DFT results

We ran DFT-PBEsol on BiSc4Sb3Te4 (I4mm, No. 107) and found that its N(E) within ~0.4 eV of EF is 0.461 states/eV per atom, its Hill shear modulus is 30.05 GPa, its isotropic Young's modulus in the Voigt–Reuss–Hill (VRH) scheme is 75.84 GPa, its C11 is 139.3 GPa, its C12 is 11.44 GPa and its C13 is 17.28 GPa.
We ran optB88-vdW on the calcium copper oxide CaCu2O3 (Pmmn, No. 59) (-3% uniaxial strain along [100]) (remark: doubtful: it relaxed to a cell whose proportions differ from the given one's by over 8%) and found that its N(E) within ~0.4 eV of EF is 0.298 states/eV per atom, its total energy per atom referenced to zero strain is 5.237 meV atom⁻¹ and its σ_uniaxial (tensile > 0) is -4.489 GPa.
We ran DFT-r2SCAN on the strontium platinum antimonide SrPt5Sb (P-1, No. 2) and found that its N(E) within ~0.4 eV of EF is 0.605 states/eV per atom.
We ran DFT-HSE06 on La2Ga2ZnCd intermetallic (P-3m1, No. 164) and found that its N(E) within ~0.4 eV of EF is 0.515 states/eV per atom.
When TaNb2Mo3 intermetallic (P2/m, No. 10) is calculated with rev-vdW-DF2, the N(E) within ~0.4 eV of EF is 0.738 states/eV per atom.
When BaInAl3 intermetallic (F222, No. 22) is calculated with rev-vdW-DF2 (remark: doubtful), the N(E) within ~0.4 eV of EF is 0.287 states/eV per atom.
When TaRuNi4 intermetallic (F-43m, No. 216) is calculated with DFT-PBEsol, the N(E) within ~0.4 eV of EF is 1.258 states/eV per atom, the spin polarization near the Fermi level is -10.01 % and the largest atomic spin magnetic moment is 0.293 Bohr magnetons.
We ran r2SCAN+SOC on the neutral Au_Pd defect (next to 2 Au and 10 Pd) in Pd8Au intermetallic (I4/mmm, No. 139) (27-atom cell) and found that its N(E) within ~0.4 eV of EF is 1.520 states/eV per atom.